## Fr2KYBr6 (Fm-3m), (110) surface, 16.5 Å film
r2SCAN results
surface electron affinity (EA): 1.86 eV

## monoclinic C$_{14}$H$_{12}$N$_{2}$O$_{6}$Zn (C2/c)
HSE06 results
calculated smallest valence-to-conduction band separation at the same k-point: 3.14 eV
calculated band-gap energy (incl. SOC): 3.13 eV

## NaLaIn2Cl6 (#146)
r2SCAN+rVV10 results
convex hull distance ΔE$_{hull}$: 74 meV atom⁻¹
crystal binding energy relative to isolated atoms: 3.76 eV/atom
crystallographic density D$_{x}$: 3.31 g/cm^3

## orthorhombic RbAgBrCl (Cmcm)
r2SCAN+rVV10 results
average volume per atom: 28.4 Å3/atom

## rhombohedral Ac$_{2}$SiI$_{2}$ (R$\bar{3}$m)
HSE06 results
calculated electronic band gap of a single layer: 0.85 eV

## ThCr2Si2-type YIr$_{2}$Si$_{2}$
r2SCAN results
phonon energy at 50% accumulation of the 77 K electrical resistivity: 16 meV

## Mn in Cu
r2SCAN results
concentration coefficient of the stacking fault energy (SFE): -0.413 mJ/m² per at.%
stacking fault energy at zero solute concentration: 51.1 mJ/m²
volume change per dissolved impurity atom: 3.48 Å3

## monoclinic Mg$_{6}$Zn$_{3}$Cd (Cm)
LDA results
remark: doubtful: it includes the strain energy of another functional's geometry
alloy formation enthalpy from the Immm parent compounds Mg$_{3}$Zn$_{2}$ and Mg$_{3}$Cd$_{2}$: 7.876 meV atom⁻¹

## trigonal AcCrPuO$_{6}$ (P$\bar{3}$1c)
r2SCAN shifted to the HSE06 gap results
refractive index at 589 nm (E ⊥ c): 3.13
RI at 589 nm (along c): 2.22

## orthorhombic Sc$_{6}$Ni$_{2}$In (Immm)
r2SCAN results
worst-axis resistivity scaling figure of merit ρ$_{0}$ × λ: 38.8 ×10⁻¹⁶ Ω m²

## a-Ti$_{0.3333}$O$_{0.6667}$, titanium-site barium, mean over sites
HSE06 results
remark: this method failed its lab check; a learned potential made the glass
(0/1-) defect level above the top of the valence band: 2.59 eV
(0/1-) defect level below the bottom of the conduction band: 1.65 eV
(1-/2-) defect level above the top of the valence band: 1.20 eV
(1-/2-) defect level below the bottom of the conduction band: 3.04 eV
(0/2-) defect level above the top of the valence band: 1.89 eV
(0/2-) defect level below the bottom of the conduction band: 2.35 eV

## BaY2MgO5 (Immm)
r2SCAN results
clamped-ion dielectric permittivity ε(∞): 3.98
ionic contribution to the dielectric constant: 18.8
refractive index n: 2.00
optical anisotropy Δn: 0.028
optical reflectivity at photon energies below E$_{g}$: 0.111
electronic part of the polarisability (α$_{el}$): 14.7 Å³ per formula unit

## hexagonal Cs$_{2}$RbBi (P6$_{3}$/mmc), temperature: 300
Boltzmann equation in r2SCAN+rVV10 results
average phonon linewidth-to-frequency ratio at 300 K from the Boltzmann transport equation with r2SCAN: 9.19 %

## InAsSSe3 (P1)
r2SCAN results
lowest optical phonon frequency at Γ (imaginary shown as negative): 45.78 cm^-1

## tetragonal EuIrAl$_{4}$Si$_{2}$ (P4/mmm), europium-site lanthanum, 1 in 4
HSE06 results
average DOS within approximately ±0.4 eV of the Fermi level: 0.212 states/eV per atom
electron spin polarization in an energy window around E$_{F}$: 3.68 %
net μ$_{spin}$ per cell: 20.84 μB
maximum site-projected spin moment: 6.931 μB

## Ba2NH (R-3m), C on N's site
r2SCAN with HSE06 band edges results
number of unpaired spins in charge state +2: 1
number of unpaired spins in charge state +1: 2
number of unpaired spins in charge state 0: 1